| crystal | space group | method | result |
|---|---|---|---|
| BaNi | Cmcm | r²SCAN | volume of the unit cell (8 atoms) 267.8 Å³; volume per atom 33.48 Å³ |
| YMg2B2N4Br | P-3m1 | r²SCAN | unit cell volume (10 atoms) 143.3 Å³; volume per atom 14.33 Å³ |
| BiTaSe4 | C2/m | r2SCAN+D3(BJ) | cell volume V 318.0 Å³; number of formula units Z 2 |
| Cu2ClBr | P3m1 | SevenNet-l3i5 (machine-learned potential) | volume of the conventional unit cell 85.54 Å³; number of atoms in the cell 4 |
| InGaPSb | Cm | PET-OMat-S (machine-learned potential) | cell volume (24 atoms) 672.6 Å³ |
| BiInO3 | R-3 | SevenNet-0+D3(BJ) (machine-learned potential) | unit-cell volume (hexagonal axes) 435.6 Å³; number of atoms in the cell 30 |
| LiCl | P63mc | r²SCAN | cell volume 82.43 Å³; number of formula units Z 2; volume per atom 20.61 Å³ |
| K4Zn3CdO6 | P1 | MACE-MPA-0 (machine-learned potential) | conventional cell volume 232.3 Å³; number of formula units Z 1; volume per atom 16.59 Å³ |